Mg5Ag4Ge [P4/mmm] by DFT-r2SCAN -> shear modulus G 26.0 GPa, E 69.1 GPa, Poisson's coefficient ν 0.33, mass per unit volume 5.71 g cm⁻³, bulk modulus 68.2 GPa, universal anisotropy index A^U 3.2
NiRh6Ga5 [No. 71] by DFT-r2SCAN -> shear modulus G 88 GPa, E 232 GPa
La4CuSi3 [No. 25] by DFT-r2SCAN -> shear modulus G 31.7 GPa, E 80.7 GPa, Poisson's coefficient ν 0.27, mass per unit volume 5.61 g cm⁻³, bulk modulus 59.4 GPa, universal anisotropy index A^U 0.54
IrAu2Zn6 [No. 12] by DFT-r2SCAN -> shear modulus G 45.0 GPa, E 122 GPa, Poisson's coefficient ν 0.36, mass per unit volume 12.4 g cm⁻³, bulk modulus 143 GPa, universal anisotropy index A^U 2.4
HfFeSi2 [Pbam] by DFT-r2SCAN -> shear modulus G 112 GPa, E 270 GPa
AgInGeSe4 [No. 82] by r2SCAN+rVV10 -> shear modulus G 18.3 GPa, E 47.1 GPa, Poisson's coefficient ν 0.29, mass per unit volume 5.59 g cm⁻³, bulk modulus 37.2 GPa, universal anisotropy index A^U 1.0
CaPtGa2 [No. 63] by DFT-r2SCAN -> shear modulus G 34.0 GPa, E 87.6 GPa, Poisson's coefficient ν 0.29, mass per unit volume 8.17 g cm⁻³, bulk modulus 60.3 GPa, universal anisotropy index A^U 1.5
Ca4NiCu3 [No. 25] by DFT-r2SCAN -> shear modulus G 21.8 GPa, E 55.7 GPa, Poisson's coefficient ν 0.28, mass per unit volume 3.69 g cm⁻³, bulk modulus 41.4 GPa, universal anisotropy index A^U 0.26